DFT results

Crystal  Symmetry  Case  Theory  Specific surface energy [J/m²]
Mo2TeS7  P1  (010) surface  r²SCAN+rVV10  0.1
CaPdF₆  R3̄  (011̄2) face, terminated by F over 2 F  r2SCAN  0.4